quartz-type silica(0001)/tungsten(110) interface; r²SCAN+rVV10; vertical distance across the interface: 3.26 Å
SnSiO3 (R-3), hole carriers; HSE06 + SOC; largest ratio of power factor to scattering time at 300 K: 2.7 ×10¹⁰ W/(m K² s); largest ratio of power factor to scattering time at 600 K: 7.4 ×10¹⁰ W/(m K² s); largest ratio of power factor to scattering time at 900 K: 13 ×10¹⁰ W/(m K² s)